DFT results

Within r²SCAN, NdCr2Si2 (space group I4/mmm) is found to have a highest spin magnetic moment μ_spin in any atom-centred sphere with 4f moments left out of 3.04 μ_B. Within r²SCAN, Dy3ReO7 (space group #20) is found to have a highest spin magnetic moment μ_spin in any atom-centred sphere with 4f moments left out of 0.83 μ_B, a mean spin-splitting energy over the uppermost 1 eV of the occupied bands of 0.013 eV, an average spin splitting in the lowest 1 eV of unoccupied states of 0.004 eV and a min E(other magnetic orders) − min E(altermagnetic orders) of 1.8 meV per magnetic atom. Tb4Mg3Co2 (space group #10) was studied in r²SCAN, where its highest spin magnetic moment μ_spin in any atom-centred sphere with 4f moments left out equals 1.23 μ_B.